DFT results

Within HSE06+D3, SnNaN [P6_3mc] is found to have a volume of the conventional unit cell (Z = 2) of 98.46 Å³.
Within vdW-DF3-opt1, Sr2O5I [C2] is found to have a cell volume (Z = 2) of 288.0 Å³.